Simulation summary

We ran DFT-PBEsol on V3Fe2Co3 (space group Pm) (remark: doubtful) and found that its unit cell volume is 88.84 Å³ and its number of atoms in the cell is 8.